{"formula": "Ca2MnSbO6", "sg": "P21/m", "case": "at 600 K", "xc": "r²SCAN+U", "cubic anharmonic force as a percentage of the harmonic force at classical thermal displacements": 21, "4ph percentage of the scattering rate of heat-carrying modes": 22, "coherence contribution to lattice thermal conductivity in percent": 32}
{"formula": "Cd₄BeS₅", "sg": "I4̄, tetragonal", "case": "vanadium incorporated on the Cd sublattice, in the growth that favours it most", "xc": "r²SCAN with HSE06 band edges", "E_f(q = +3, EF = E_VBM) [eV]": -0.80, "E_f(q = +2, EF = E_VBM) [eV]": -0.91, "E_f(q = +1, EF = E_VBM) [eV]": -0.69, "E_f(q = 0, EF = E_VBM) [eV]": 1.20, "E_f(q = -1, EF = E_VBM) [eV]": 4.65}
{"formula": "Ti₂GaP", "sg": "R3̄m, rhombohedral", "xc": "WC", "calculated Eg [eV]": 0.00}
{"formula": "KCaIBr₂", "sg": "Cmcm, orthorhombic", "xc": "r²SCAN+rVV10", "K 3p PDOS per atom integrated over occupied states": 6.0, "mean energy of the filled potassium 3p states measured from the valence band edge [eV]": -12.74, "I 5p PDOS per atom integrated over occupied states": 5.7, "mean energy of the filled iodine 5p states measured from the valence band edge [eV]": -1.22, "Br 4p PDOS per atom integrated over occupied states": 5.8, "mean energy of the filled bromine 4p states measured from the valence band edge [eV]": -1.93}
{"formula": "MoMg₆", "sg": "Fm3̄m, cubic", "xc": "r2SCAN", "Poisson's ratio from the Hill-averaged bulk and shear moduli": 0.314, "longitudinal acoustic velocity (polycrystalline average) [km/s]": 5.640, "polycrystalline transverse sound velocity [km/s]": 2.939, "Debye temperature from elastic wave velocities [K]": 349.8}
{"formula": "Ba₂MgNbO₆", "sg": "Fm3̄m, cubic", "xc": "r2SCAN", "barium 5d density of states at the Fermi energy per eV per barium atom": 0.039, "niobium 4d density of states at the Fermi energy per eV per niobium atom": 0.017, "oxygen 2p density of states at the Fermi energy per eV per oxygen atom": 0.73}
{"formula": "SmPdSb", "sg": "P63/mmc", "xc": "r2SCAN", "density of states at the Fermi level [per eV per atom]": 0.31}
{"formula": "ZrRuCoGa", "sg": "P-42m", "xc": "PBEsol", "magnetic moment [μB per atom]": 0.02}